amorphous In74W18Zn8 oxide was studied in r²SCAN+rVV10 (remark: a learned potential made the glass), where its mass density ρ_m equals 6.86 g/cm^3.
Y₂PdGa₆ [P3̄m1] was studied in r2SCAN, where its Drude plasma frequency equals 4.22 eV, its square root of the mean-square Fermi velocity equals 5.83 ×10⁵ m/s, its product of electrical resistivity ρ and carrier mean free path λ equals 17.4 ×10⁻¹⁶ Ω m², its ω_p,min equals 3.83 eV, its largest principal plasma frequency equals 4.40 eV and its ρ × λ (best axis) equals 16.9 ×10⁻¹⁶ Ω m².
BaCaF₂ [R3̄m] was studied in r2SCAN (remark: metallic, and in good metals electrons carry most of the heat), where its Pugh's ductility index (B/G) equals 2.16, its v_l equals 4.39 km/s, its shear-wave speed c_s equals 2.35 km/s, its mean sound speed equals 2.62 km/s, its Θ_D equals 263 K and its κ_min equals 0.57 W/m·K.
Within r2SCAN, ZnCm₂Po₂O₆(SO₄)₂ [P1̄] is found to have an absolute local spin moment on curium including SOC of 6.19 Bohr magnetons.
Within HSE06, a Te vacancy in MgCd₄Te₅ [R3m] (site 3a at 0 0 0.55) is found to have a (2+/0) level relative to the valence band maximum of 1.04 eV, a (2+/0) level's depth below the conduction band minimum of 0.74 eV, a (0/2-) level relative to the valence band maximum of 1.73 eV and a (0/2-) level's depth below the conduction band minimum of 0.05 eV.
As measured, YScO3 (amorphous) has a band gap of 6.0 eV (film). Within LMBJ, YScO₃ [Imma] is found to have a calculated largest eigenvalue gap in the neighborhood of the Fermi level of 5.002 eV and a calculated occupied-unoccupied gap of 5.002 eV.
GdPd₂Si₂ [I4/mmm] was studied in r2SCAN, where its single-axis rms displacement u_rms (Gd, 298 K) equals 0.076 angstrom, its single-axis rms displacement u_rms (Pd, 298 K) equals 0.080 angstrom and its single-axis rms displacement u_rms (Si, 298 K) equals 0.077 angstrom.
La₃CuSnSe₇ [P6₃] was studied in r²SCAN+rVV10, where its Pugh's ductility index (B/G) equals 2.02, its v_l equals 3.87 km/s, its shear-wave speed c_s equals 2.11 km/s, its mean sound speed equals 2.36 km/s, its Θ_D equals 236 K and its κ_min equals 0.51 W/m·K.
non-crystalline Hf₀.₆₇Zr₀.₂Si₀.₁₃O₂ was studied in r²SCAN+rVV10 (remark: a learned potential made the glass), where its mass density ρ_m equals 7.75 g/cm^3.
Ta4PtSi [P4/mcc] was studied in r2SCAN, where its enthalpy of formation equals -0.51 eV atom⁻¹.
Within r2SCAN, CuGaAlPN4 [I-4] is found to have a volume of 10.2 Å³ per atom.
Within r2SCAN, CaCu₂Al₃ [Cmcm] is found to have an electronic density of states at the Fermi level N(E_F) of 0.17 per eV per atom.